Computed values

Calculations on actinium cobalt silicide (AcCoSi) (P213, #198) with r2SCAN meta-GGA yield a total magnetic moment per formula unit of 0.00 μB.
With DFT-LDA, we obtain for V2Pt2Se5Te3 (P3m1, #156) (remark: another spin order may be lower) a net magnetisation of 2.46 μB per formula unit.
With r2SCAN meta-GGA, we obtain for the K-Al-Bi compound KAlBi (P4/nmm, #129) a net magnetic moment of 0.00 μB/formula unit.
With r2SCAN+rVV10, we obtain for barium hafnium nitride (BaHf6N8) (Pmm2, #25) a total magnetic moment of 0.00 μB per formula unit.